{"compound": "rhombohedral MoTa₂W₄", "space_group": "R3̄m", "system": "(101̄4) slab", "method": "r²SCAN", "γ_surf [J/m^2]": 3.6}